First-principles data

crystal & space group & system & functional & remark & result \\
\hline
Na2TmSbS4 & #10 & - & r2SCAN shifted to the HSE06 gap & 4f levels left out & theoretical blueshift of the absorption onset from the bandgap 0.25 eV; direct-transition absorption onset at α = 10 × 10⁴ cm⁻¹ 3.03 eV; absorption coefficient at 589 nm from direct transitions 0.00 per μm; ideal PCE at 0.5 μm absorber thickness (direct transitions only) 12.8 % \\
TiRhPdGe & #119 & - & r2SCAN meta-GGA & - & zz component of the Ti electric-field-gradient tensor in its principal axis system 0.78 ×10²¹ V/m²; EFG asymmetry (Ti) 0.01; Ti quadrupolar coupling constant CQ (absolute value) 4.68 MHz; highest Ti NQR frequency 1.00 MHz; zz component of the Rh electric-field-gradient tensor in its principal axis system 0.56 ×10²¹ V/m²; EFG asymmetry (Rh) 0.04 \\
Sc2Pt3Si2 & Pbam & - & r2SCAN with spin–orbit coupling & The undoped crystal's own electrons and holes change the coefficient by 10 μV/K or more up to 10²¹ per cm³ at 300 K, up to 10²¹ at 600 K and up to 10²¹ at 900 K, and the second set's often at heavier doping and lower temperature too. Those values hang on the overlap, and on giving electrons and holes the same relaxation time. HSE06 gives these bands no gap & undoped conductivity σ along lattice vector a divided by scattering time τ at 300 K 25 ×10¹⁸ per Ω m s; undoped conductivity σ along lattice vector a divided by scattering time τ at 600 K 28 ×10¹⁸ per Ω m s; undoped conductivity σ along lattice vector a divided by scattering time τ at 900 K 31 ×10¹⁸ per Ω m s; σb/τ (undoped, 300 K) 70 ×10¹⁸ per Ω m s; σb/τ (undoped, 600 K) 68 ×10¹⁸ per Ω m s; σb/τ (undoped, 900 K) 65 ×10¹⁸ per Ω m s \\
Sr2YS3 & P-3m1 & - & r2SCAN meta-GGA & - & unscreened Drude plasma frequency ħω_p 3.20 eV; smallest principal value of unscreened ħω_p 1.50 eV; lowest volume plasmon energy Ep 1.83 eV; onset of interband transitions 0.83 eV; spectral width of the transmission window above the plasmon 2.04 eV; solar-weighted absorptance of an optically thick sample 61 % \\
Cr2SeSCl2 & #25 & - & r2SCAN+rVV10 & - & Se magnetic moment -0.14 μ_B; S magnetic moment -0.13 μ_B \\
KGdTa2O7 & P4/mmm & - & HSE06 hybrid DFT & - & theoretical bandgap 3.6 eV \\
dicalcium germanate & #14 & at a temperature of 300 K & r2SCAN meta-GGA & - & median heat-carrier MFP 9.0 nm; median velocity of the phonons responsible for heat conduction 3.0 km/s; median lifetime of heat-carrying phonons 2.4 ps \\
Sr7H12Br2 & P-6 & neutral Br vacancy (15-fold site), 63-atom cell & DFT (PBEsol) & - & net μ_spin per cell 1 μ_B; largest single-site spin moment (m_max) 0.015 μ_B \\